Calculated properties

In the lab, BP (sphalerite, F-43m) shows a hole mobility of 70 cm²/(V s) (300 K, low-temperature form). In the lab, BP (sphalerite, low-temperature, F-43m) shows a hole mobility of 70 cm²/(V s) (298 K). Calculations on boron phosphide (BP) (R-3m, #166) with PBEsol on HSE06 bands + spin-orbit coupling (remark: doubtful) yield an orientation-averaged mobility of holes at 300 K of 2801 cm²/(V s), a hole drift mobility μp (⊥ c, T = 300 K) of 947.5 cm²/(V s) and a μh along c at 300 K of 6507 cm²/(V s).